First-principles data

## Sm2O3 (No. 164)
r2SCAN meta-GGA results
mean electron mass: 0.81 electron masses

## In2Ga2Al3Sb7 (No. 160)
r2SCAN meta-GGA results
remark: doubtful: the gap is so narrow that the bands may be inverted
mean electron mass: 0.04 electron masses

## Ba2Sr2PbGeS8 (Pm)
SCAN+rVV10 results
remark: doubtful
mean electron mass: 0.67 electron masses

## Cd2Mg6S5Te3 (P3m1), +1% biaxial strain in the (0001) plane, other dimensions held
r2SCAN+rVV10 results
mean electron mass: 0.28 electron masses

## C15H16N2S (No. 2)
r2SCAN+rVV10 results
mean electron mass: 1.70 electron masses

## Pb3S2Se (No. 11)
r2SCAN meta-GGA results
mean electron mass: 0.17 electron masses

## Cs2KYAs2 (No. 72)
r2SCAN+rVV10 results
mean electron mass: 0.40 electron masses

## CaMo(PO4)2 (No. 12)
r2SCAN+U results
mean electron mass: 16.00 electron masses

## C13H15Cl2NO (No. 4)
r2SCAN+rVV10 results
mean electron mass: 10.00 electron masses

## CsNa(NH2)2 (No. 154)
r2SCAN meta-GGA results
mean electron mass: 0.44 electron masses

## AuPbSeF (No. 129), constrained to the AgPbSeF lattice
DFT (PBEsol) results
remark: doubtful
mean electron mass: 0.32 electron masses

## KMoH2Cl8 (No. 2)
r2SCAN+U+rVV10 results
mean electron mass: 3.50 electron masses

## RbNiPO4 (No. 148)
r2SCAN+U results
mean electron mass: 25.00 electron masses

## Ca2ScGaS5 (No. 36)
r2SCAN meta-GGA results
mean electron mass: 0.64 electron masses

## Ba3Sb2S7 (No. 15)
r2SCAN+rVV10 results
mean electron mass: 1.30 electron masses

## CsYCdCl6 (No. 149)
DFT (PBEsol) results
mean electron mass: 0.74 electron masses

## Ba5Sb2O10 (Cmc21)
r2SCAN meta-GGA results
mean electron mass: 0.47 electron masses

## NiPd2F8 (C2/m)
r2SCAN+U results
mean electron mass: 2.10 electron masses

## TlUSe2Cl (No. 11)
r2SCAN+rVV10 results
mean electron mass: 7.80 electron masses

## NiCl2·2H2O (C2/m)
r2SCAN+U+rVV10 results
mean electron mass: 2.80 electron masses

## SrPbSSe (No. 160)
r2SCAN meta-GGA results
mean electron mass: 0.26 electron masses

## Cs3HI2 (No. 164)
r2SCAN+rVV10 results
mean electron mass: 0.54 electron masses

## Ba3La4Se9 (No. 146)
TASK results
mean electron mass: 1.28 electron masses

## SrLaAgSeTe2 (No. 63)
HISS+SOC results
mean electron mass: 0.54 electron masses